DFT results

compound & space group & theory & result \\
\hline
MgCd3SeTe3 & Pmm2 & LDA & cell volume V 246.3 Å³; number of formula units Z 1 \\
Zr6Pb3C2O & P63/mcm & r²SCAN & cell volume V (24 atoms) 440.9 Å³ \\
Ga2Al3 & R-3m & r²SCAN & cell volume V (hexagonal axes, 15 atoms) 246.0 Å³; volume per atom 16.40 Å³ \\
ZnSnP2 & P-4m2 & PBEsol & cell volume V (Z = 1) 89.10 Å³ \\
CsCl-type ruthenium aluminide & - & PBE & cell volume V (2 atoms) 27.10 Å³ \\
Ag3Pd5 & Imm2 & MACE-MPA-0 (machine-learned potential) & cell volume V 262.2 Å³; number of atoms in the cell 16 \\
Ag5Sn & R32 & HSE06 & cell volume V (hexagonal axes) 334.6 Å³; number of atoms in the cell 18 \\
Ba2Au & Fm-3m & r²SCAN+SOC & cell volume V 494.4 Å³; number of formula units Z 4 \\
MgCd5S2Te4 & P3m1 & PBEsol & cell volume V 367.3 Å³; number of formula units Z 1 \\
Ti2IrNi & Fm-3m & PET-OMat-S (machine-learned potential) & cell volume V (Z = 4) 230.7 Å³; volume per atom 14.42 Å³ \\
Ag2SbGaTe4 & C2 & r²SCAN & cell volume V (Z = 2) 543.5 Å³ \\
DyScS3 & Pnma & r²SCAN+rVV10 & cell volume V 418.6 Å³; number of formula units Z 4 \\
BaSbBiO6 & P312 & PBEsol+U & cell volume V (Z = 1) 148.8 Å³; volume per atom 16.54 Å³ \\
PbGe3Se4 & Cm & PBE & cell volume V (Z = 2) 409.1 Å³; volume per atom 25.57 Å³ \\
BaSr2O3 & Immm & AM05 & cell volume V 221.3 Å³; number of formula units Z 2 \\
Cd4SSeTe2 & Pm & PET-OMAD-S (machine-learned potential) & cell volume V (8 atoms) 241.4 Å³ \\
Sc3Zr4Tc16Zn & P3m1 & PBEsol & cell volume V 392.4 Å³; number of atoms in the cell 24 \\
Rb2KTcO4 & I-4 & r²SCAN+D3(BJ)-ATM & cell volume V (Z = 2) 315.7 Å³ \\
YAlC & Cmcm & r²SCAN+rVV10 & cell volume V (12 atoms) 195.2 Å³ \\
Zr2VTe4 & C2/m & r²SCAN+rVV10 & cell volume V 365.8 Å³; number of atoms in the cell 14; volume per atom 26.13 Å³ \\
HSI & P2_1 & r²SCAN+rVV10 & cell volume V 143.8 Å³; number of formula units Z 2 \\
Mn18Al24Pb5 & P4/mmm & r²SCAN & cell volume V (47 atoms) 749.6 Å³; volume per atom 15.95 Å³ \\
ThCr2Si2-type LaCo2Si2 & I4/mmm & r²SCAN & cell volume V 162.3 Å³; number of formula units Z 2 \\
Sc3NiIr2Sn3 & P-62m & r²SCAN & cell volume V (Z = 1) 163.0 Å³ \\